First-principles data

[r²SCAN with HSE06 band edges] B1 Cu1 Se2 (No. 33), native boron interstitial (B_i) (remark: further charges may be stable): (+3/+1) defect level below the bottom of the conduction band = 2.56 eV, (+1/-1) defect level below the bottom of the conduction band = 1.92 eV, (-1/-2) defect level below the bottom of the conduction band = 0.02 eV
[r²SCAN with HSE06 band edges] indium gallium zinc oxide (ZnInGaO4) (No. 160), substitutional lanthanum impurity at the zinc site (La_Zn) (remark: further charges may be stable): (+1/0) defect level below the bottom of the conduction band = 0.03 eV
[HSE06] Ca1 F1 N1 Sr1 (No. 160), missing calcium atom (v_Ca) (remark: further charges may be stable): (+4/+3) defect level below the bottom of the conduction band = 2.11 eV, (-1/-2) defect level above the top of the valence band = 1.20 eV, (-1/-2) defect level below the bottom of the conduction band = 1.65 eV
[r²SCAN with HSE06 band edges] Lu1 O4 Y1 (No. 8), substitutional nitrogen impurity at the oxygen site (N_O), site 2a at 0.59 0 0.78 (remark: further charges may be stable): (+3/+1) defect level below the bottom of the conduction band = 5.30 eV, (+1/0) defect level above the top of the valence band = 2.13 eV, (+1/0) defect level below the bottom of the conduction band = 3.73 eV, (0/-1) defect level above the top of the valence band = 2.65 eV, (0/-1) defect level below the bottom of the conduction band = 3.20 eV
[r²SCAN with HSE06 band edges] Bi1 O6 V1 Zn2 (No. 2), bismuth on the zinc site (Bi_Zn), site 2i at 0.28 0.91 0.59 (remark: further charges may be stable): (+3/+2) defect level below the bottom of the conduction band = 3.25 eV, (+2/+1) defect level above the top of the valence band = 0.90 eV, (+2/+1) defect level below the bottom of the conduction band = 3.14 eV
[r²SCAN with HSE06 band edges] Ni2 O7 Sc2 (No. 227), native nickel interstitial (Ni_i) (remark: further charges may be stable): (+4/+3) defect level below the bottom of the conduction band = 1.67 eV, (+3/+2) defect level below the bottom of the conduction band = 1.34 eV
[r²SCAN with HSE06 band edges] 3C-silicon carbide (No. 216), substitutional antimony impurity at the silicon site (Sb_Si) (remark: further charges may be stable): (+1/0) defect level below the bottom of the conduction band = 0.04 eV
[HSE06] wurtzite zinc(II) oxide (No. 186), substitutional indium impurity at the zinc site (In_Zn) (remark: further charges may be stable): (+1/0) defect level below the bottom of the conduction band = 0.03 eV [experiment: ZnO (P63mc): defect level below the conduction band 63 meV (for In, donor)]